With r2SCAN+rVV10, we obtain for cupric triflate [P-1] an average copper spin moment with its induced spin polarisation included of 1 μ_B.
With DFT-r2SCAN, we obtain for dicalcium ruthenate [I4/mmm] an average ruthenium spin moment with its induced spin polarisation included of 1.99 μ_B.
With r2SCAN+U, we obtain for TlCaVF6 [Imma] an average vanadium spin moment with its induced spin polarisation included of 2 μ_B.
Calculations on Ba3Fe2IrO9 [P-3m1] with DFT-r2SCAN yield an average iron spin moment with its induced spin polarisation included of 4.63 μ_B and an average iridium spin moment with its induced spin polarisation included of 3.04 μ_B.
Calculations on CaLaFeSnO6 [Pc] with r2SCAN+U yield an average iron spin moment with its induced spin polarisation included of 5 μ_B.
With DFT-r2SCAN, we obtain for PdCrO2 [R-3m] an average chromium spin moment with its induced spin polarisation included of 2.85 μ_B.
With DFT-r2SCAN, we obtain for AgCuFeO4 [C2/m] an average iron spin moment with its induced spin polarisation included of 3.71 μ_B.
With DFT-r2SCAN, we obtain for MoPd12In3 [P4/mmm] an average molybdenum spin moment with its induced spin polarisation included of 0.72 μ_B.
With r2SCAN+U+rVV10, we obtain for K4Mn3SnCl12 [Im-3m] an average manganese spin moment with its induced spin polarisation included of 5 μ_B.
Calculations on CoMnO3 [R-3] with DFT-r2SCAN yield an average cobalt spin moment with its induced spin polarisation included of 2.89 μ_B and an average manganese spin moment with its induced spin polarisation included of 2.89 μ_B.
Calculations on PdSbO4 [Cmmm] with DFT-r2SCAN yield an average palladium spin moment with its induced spin polarisation included of 0.72 μ_B.
Calculations on MgFe(SeO4)2 [I-4m2] with r2SCAN+U yield an average iron spin moment with its induced spin polarisation included of 4 μ_B.